First-principles data

* Cu2GaAlO4 [P-3m1]: r²SCAN B/G 2.39, longitudinal wave velocity 7.01 km/s, shear wave velocity 3.64 km/s, mean sound speed 4.07 km/s, T_Debye 555 K, minimum phonon thermal conductivity 1.7 W/mK
* Sc8MgNi2 [C2/m]: r²SCAN principal component of the electric field gradient at the magnesium site 0.86 ×10²¹ V/m², Mg quadrupolar asymmetry parameter η_Q 0.08, Mg quadrupolar coupling constant C_Q (absolute value) 4.14 MHz, highest ν_NQR(Mg) 1.24 MHz, principal component of the electric field gradient at the nickel site 6.83 ×10²¹ V/m², Ni quadrupolar asymmetry parameter η_Q 0.16
* amorphous P5Te60Se35: r²SCAN with HSE06's shift (remark: a learned potential made the glass; this method failed a lab check: Tauc gap, between like materials) theoretical Tauc-plot optical bandgap 0.629 eV
* LiMoS2 [P-1]: r²SCAN+SOC (remark: The undoped crystal's own electrons and holes change the coefficient by 10 μV/K or more up to 10¹⁹ per cm³ at 900 K, and the second set's often at heavier doping and lower temperature too. Those values hang on the gap, and on giving electrons and holes the same relaxation time. r2SCAN usually makes a gap too narrow. HSE06 gives these bands a gap of 1.59 eV) Seebeck coefficient S (undoped, DOS scattering, 600 K) -756 uV/K, Seebeck coefficient S (undoped, DOS scattering, 900 K) -406 uV/K
* Ba2(C2HO4)2(C2O4)·2H2O [P21/c]: r²SCAN+rVV10 principal component of the electric field gradient at the barium site 9.62 ×10²¹ V/m², Ba quadrupolar asymmetry parameter η_Q 0.35, Ba quadrupolar coupling constant C_Q (absolute value) 54.9 MHz, highest ν_NQR(Ba) 28.0 MHz
* Ta3O8 [Pmma]: r²SCAN (remark: has imaginary modes; without LO-TO splitting) maximum zone-center phonon frequency (no LO-TO splitting) 858 cm^-1
* FrAuSe2 [P4/mbm]: HSE theoretical electronic band gap 1.59 eV
* Ba3SrSn2Te6 [P1]: HSE (remark: doubtful: the cells may differ in a second way, such as a distortion that only some of them made, so their differences needn't come from the stated change) density ρ 5.191 g/cm³, mean nearest-neighbor separation 3.161 angstrom, b 8.317 angstrom, cell parameter along the c axis 9.659 angstrom